Simulation summary

Cd1 O6 Pb2 Pu1 (C2/m) was studied in r2SCAN+U, where its energy above hull (E_hull) equals 104 meV atom⁻¹ and its volumetric mass density equals 9.25 g/cm^3.
Nd1 O9 Ta3 (P2₁/m) was studied in r²SCAN (remark: 4f levels left out), where its energy above hull (E_hull) equals 0.0 meV atom⁻¹, its volumetric mass density equals 8.25 g/cm^3 and its energy of formation including the spin-orbit interaction equals -3.276 eV per atom.